crystal, space group, method, remark, total spin moment [μB/formula unit]
Sc2TiZn3, Cmmm, DFT-r2SCAN, another spin order may be lower, 1.14